strontium indium sulfide (SrIn2S4) [No. 62]
functional: r2SCAN+rVV10
unit-cell volume (28 atoms): 625.0 Å³

K2SrZnBi2 [No. 119]
functional: hybrid DFT (HSE06)
unit-cell volume (12 atoms): 510.7 Å³